Calculated properties

CuBiO2 (C2/m, #12) | GGA-PBEsol | cell volume (Z = 4): 269.4 Å³ | volume per atom: 16.84 Å³
ScPtRhZn (I-4m2) | HSE | cell volume: 121.7 Å³ | number of formula units Z: 2 | volume per atom: 15.21 Å³
NaLiS (P4/nmm, #129) | HSE | unit cell volume (6 atoms): 104.6 Å³
VCrAs2 (Pmc2_1, #26) | r²SCAN | volume of the conventional unit cell (Z = 2): 116.2 Å³ | volume per atom: 14.52 Å³